Computed values

[DFT (r2SCAN)] BiGaO4 [Cmmm]: crystallographic density D_x = 8.07 g/cm^3, E_compound − E_competing phases = 80 meV per atom, E_coh = 4.10 eV/atom
[DFT (r2SCAN)] double perovskite La2LiO6Ta: formation energy from the elements = -3.39 eV/atom